At the HSE level, KBe4AsSe3 [Amm2] shows a calculated E_g^dir of 3.09 eV.